Simulation summary

| Formula | Symmetry | Theory | Remark | Result |
|---|---|---|---|---|
| Li₂MnCr₃O₈ (lithium manganese chromium oxide) | C2/m | r²SCAN+U | - | cell volume (28 atoms) 275.0 Å³; volume per atom 9.820 Å³ |
| Zr2S3Se | P3m1 | GFN1-xTB (tight binding) | doubtful: it relaxed to a cell whose proportions differ from the given one's by over 8% | cell volume 130.5 Å³; number of formula units Z 1 |
| CaCu₆Ge₂ (calcium copper germanide) | P4/mmm | r²SCAN+rVV10 | - | cell volume 130.8 Å³; number of formula units Z 1 |
| Mo₂AlRh intermetallic | Cmmm | SCAN | - | cell volume (8 atoms) 117.1 Å³ |